PBE gives tetragonal HfPbSb₂S₂ [P4mm, #99] a volume of the conventional unit cell (6 atoms) of 149.2 Å³. r²SCAN gives monoclinic ordered Ag₂Al₀.₂₅Ga₀.₇₅ [Cm, #8] a cell volume V (24 atoms) of 402.9 Å³. r²SCAN+rVV10 predicts that tetragonal Bi₂Ac₄O₃ [P4₂/nnm, #134] has a conventional cell volume of 496.4 Å³ and a number of formula units Z of 2. r²SCAN gives monoclinic In₃MgSr₂ [Cm, #8] a unit cell volume of 361.1 Å³ and a number of formula units Z of 2.